crystal	symmetry	theory	remark	result
tetragonal indium(II) telluride	No. 140	DFT (r2SCAN)	-	volume of the unit cell (16 atoms) 533.4 Å³
LaHfSbO6	No. 14	r²SCAN+rVV10	-	unit cell volume (36 atoms) 479.5 Å³
Cs2Li2USe4	No. 12	r²SCAN+rVV10	-	cell volume 523.4 Å³; number of formula units Z 2
DyPd2Sn	Fm-3m	DFT (r2SCAN)	-	unit-cell volume (16 atoms) 306.4 Å³
Y2ZrP3	No. 139	r²SCAN+SOC	-	unit cell volume (Z = 2) 254.5 Å³
Ni2Cd3Si	Fd-3m	DFT (r2SCAN)	-	volume of the unit cell 1452 Å³; number of formula units Z 16; volume per atom 15.12 Å³
Si2OCl2	No. 12	r²SCAN+D4	-	unit cell volume 250.5 Å³; number of formula units Z 2
GaAl4P5	No. 119	DFT (r2SCAN)	-	conventional cell volume 410.1 Å³; number of atoms in the cell 20; volume per atom 20.50 Å³
CoRuPt2Ni4Si8	No. 8	PET-OMat-S (machine-learned potential)	-	volume of the conventional unit cell (32 atoms) 422.9 Å³; volume per atom 13.21 Å³
Hf2SiGeO8	I-4m2	DFT (PBEsol)	-	conventional cell volume 266.4 Å³; number of atoms in the cell 24
corundum-type Mg4Ta2O9	No. 165	DFT (PBE)	-	volume of the conventional unit cell 332.8 Å³; number of formula units Z 2
PdRh2Se4	No. 12	DFT (r2SCAN)	-	cell volume V 270.1 Å³; number of formula units Z 2; volume per atom 19.29 Å³
zinc-blende InAs	F-43m	r²SCAN+rVV10	-	conventional cell volume 225.0 Å³; number of atoms in the cell 8; volume per atom 28.13 Å³
potassium astatide	No. 225	TM	-	cell volume (Z = 4) 367.3 Å³
MnCoBi3Sb	No. 6	SevenNet-l3i5 (machine-learned potential)	doubtful: it relaxed to a cell whose proportions differ from the given one's by over 8%	cell volume (Z = 1) 144.8 Å³
Ba5Pd3Sn2	Cmcm	r²SCAN+rVV10	-	unit cell volume 1374 Å³; number of formula units Z 4
Ag2HgGeTeS3	Cm	DFT (r2SCAN)	-	conventional cell volume (16 atoms) 399.6 Å³
Sr2TmGaSe5	No. 36	r²SCAN+rVV10	-	volume of the conventional unit cell 947.5 Å³; number of formula units Z 4; volume per atom 26.32 Å³
AgRhS2	No. 156	hybrid DFT (HSE06)	-	unit cell volume 72.50 Å³; number of formula units Z 1; volume per atom 18.12 Å³
AlHF2	No. 15	DFT (r2SCAN)	-	conventional cell volume 163.2 Å³; number of formula units Z 4
Cd4Zn4Se7Te	P3m1	Stillinger-Weber (force field)	-	unit-cell volume 411.4 Å³; number of formula units Z 1
InGe	No. 123	AM05	doubtful: it relaxed to a cell whose proportions differ from the given one's by over 8%	unit cell volume (2 atoms) 43.49 Å³; volume per atom 21.75 Å³
Co2TiSi2	I4/mmm	hybrid DFT (HSE06)	-	unit cell volume 123.6 Å³; number of formula units Z 2
KCo2P2	No. 139	DFT (PBEsol)	-	unit cell volume 170.7 Å³; number of formula units Z 2